HSE predicts that tetragonal copper(I) perrhenate (CuReO<sub>4</sub>) (I-4, no. 82) has a computed band gap of 2.7 eV.

GGA-PBEsol predicts that rhombohedral RhV<sub>3</sub>Sc<sub>2</sub> (R-3m, no. 166) has a computed band gap of 0.0 eV.

HSE gives In2Si2O7 (Fd-3m) a computed band gap of 3.8 eV.

r²SCAN gives monoclinic Sc<sub>2</sub>GeSi (P2<sub>1</sub>/m, no. 11) a computed band gap of 0.0 eV.